Simulation summary

cubic Sn₃N₄ (tritin tetranitride) in I-43d, #220; DFT-r2SCAN; unit-cell volume (28 atoms): 417.5 Å³
Na3N in P63/mmc; CHGNet 0.3.0 (machine-learned potential); unit-cell volume: 135.6 Å³; number of atoms in the cell: 8; volume per atom: 16.95 Å³
tetragonal Ga₃P₂Sb in I-4m2, #119; N12; unit-cell volume (12 atoms): 269.4 Å³
orthorhombic Co₅Th₈Si₉ in Amm2, #38; DFT-r2SCAN; unit-cell volume (Z = 2): 930.6 Å³; volume per atom: 21.15 Å³
tetragonal Ru₂TaTi in P4/mmm, #123; PET-MAD-S 1.6 (machine-learned potential); unit-cell volume: 61.02 Å³; number of formula units Z: 1
trigonal MoTaN₂ in P-3m1, #164; DFT-PBEsol; unit-cell volume (Z = 1): 40.85 Å³
alpha-zinc(II) chloride; DFT-PBEsol; unit-cell volume: 305.7 Å³; number of atoms in the cell: 12
monoclinic Pb₃SnPd₈Y₂Mg₂ in Cm, #8; SevenNet-0 (machine-learned potential); unit-cell volume: 621.3 Å³; number of formula units Z: 2